Task: estimate the r2SCANh result for LaBeZnH7 (space group Cm).
Answer: unit cell volume 189.6 Å³ and number of formula units Z 2

Task: estimate the DFT (PBE) result for NaNbB4 (space group Cmmm).
Answer: unit cell volume (Z = 4) 256.3 Å³ and volume per atom 10.68 Å³

Task: estimate the PW91 result for Sc2InAlN4 (space group P3m1).
Answer: unit cell volume 110.6 Å³ and number of atoms in the cell 8

Q: What does rev-vdW-DF2 give for GeSi3C6 (space group R3m)?
A: The unit cell volume (hexagonal axes) is 304.9 Å³ and the number of atoms in the cell is 30.

Task: estimate the DFT (r2SCAN) result for Y2ScZnN (space group P4/mmm).
Answer: unit cell volume (Z = 1) 100.3 Å³

Task: estimate the DFT (PBE) result for NiAl2 (space group Immm).
Answer: unit cell volume 81.08 Å³ and number of formula units Z 2

Q: What does DFT-LDA give for AgInSn (space group F-43m)?
A: The unit cell volume is 292.9 Å³ and the number of atoms in the cell is 12.

Q: What does DFT (PBEsol) give for Mg2Co4As3P (space group Amm2)?
A: The unit cell volume is 284.1 Å³ and the number of formula units Z is 2.

Q: What does rVV10 give for ZrSn3Se8 (space group R-3m)?
A: The unit cell volume (hexagonal axes) is 977.8 Å³, the number of formula units Z is 3 and the volume per atom is 27.16 Å³.

Task: estimate the SevenNet-l3i5 (machine-learned potential) result for CaRh2In (space group R-3m).
Answer: unit cell volume (hexagonal axes, 12 atoms) 259.0 Å³

Q: What does PET-OMAD-S (machine-learned potential) give for AuGa2 (space group Fm-3m)?
A: The unit cell volume is 224.8 Å³ and the number of atoms in the cell is 12.

Q: What does DFT (PBEsol) give for tetragonal tungstia (space group P4/ncc)?
A: The unit cell volume (Z = 4) is 217.7 Å³.